La2YPt4Ga3 (No. 115) was studied in r2SCAN, where its E_f equals -1.1 eV per atom.